* SiF4 (C2/c, #15): PET-MAD-S 1.6+D3(BJ) (machine-learned potential) unit cell volume (Z = 4) 283.0 Å³
* CsBF4 (Pnma): r2SCAN0 unit cell volume (24 atoms) 421.9 Å³